Computed values

With DFT-r2SCAN, we obtain for Na2ZnTi3O8 (R3m, no. 160) an occupation n_3d per Zn atom of 9.9, an occupied Zn 3d band center relative to the valence band maximum of -4.51 eV, an occupation n_3d per Ti atom of 1.9, an occupied Ti 3d band center relative to the valence band maximum of -3.08 eV, an occupation n_2p per O atom of 5.0 and an occupied O 2p band center relative to the valence band maximum of -2.19 eV.